Calculated properties

Rb2AgAlH6 (space group I4/mmm)
functional: r²SCAN
electron effective mass: 1.70 m_0

Cd5OS4 (space group I-4m2)
functional: r²SCAN
electron effective mass: 0.16 m_0

silver zinc fluoride (Ag6ZnF8) (space group R-3)
functional: r²SCAN
electron effective mass: 0.49 m_0

PbGeO4 (space group I41md)
functional: r²SCAN
electron effective mass: 0.13 m_0

In2SeS (space group P63mc), 2D form, thickness of 2 layers
functional: HSE06+D3
electron effective mass: 0.21 m_0

RbUO3Cl (space group P21/m)
functional: r²SCAN
electron effective mass: 23.00 m_0

Li2La2O2TeSe (space group P4mm)
functional: r²SCAN
electron effective mass: 0.66 m_0

C4H8N10O8 (space group P-1), (010) in-plane biaxial strain of +1.6%, no out-of-plane cell relaxation
functional: r2SCAN+rVV10
remark: doubtful
electron effective mass: 4.70 m_0